[r2SCAN+rVV10] Ra₄CaS₅ (R3̄m, rhombohedral): average electron effective mass = 0.47 m_0
[r²SCAN] BaSrCl₄ (P4/mmm, tetragonal) (remark: doubtful): average electron effective mass = 0.75 m_0
[TASK] CuHgAlTe₃ (Cm, monoclinic) (remark: doubtful): average electron effective mass = 0.12 m_0
[r2SCAN+U+rVV10] CsTmMnCl₆ (P312, trigonal): average electron effective mass = 6.00 m_0